Simulation summary

HfTiTaSn [P4mm]
functional: GGA-PBEsol
conventional cell volume: 75.70 Å³
number of formula units Z: 1

O'3-NaNiO2
functional: r²SCAN+U
conventional cell volume: 78.64 Å³
number of formula units Z: 2